Crystal  Symmetry  Method  Result
tetragonal Zr₄Ru  I4/m  PBEsol  cell volume 199.3 Å³; number of atoms in the cell 10; volume per atom 19.93 Å³
orthorhombic Pb₂CdAuO₆  Cmmm  PBEsol  cell volume 289.4 Å³; number of atoms in the cell 20
Zn7Be24GeTe32  Cm  r2SCANh  cell volume 3098 Å³; number of atoms in the cell 128; volume per atom 24.20 Å³
orthorhombic cadmium sulfate  Cmcm  r2SCAN  cell volume 315.8 Å³; number of atoms in the cell 24; volume per atom 13.16 Å³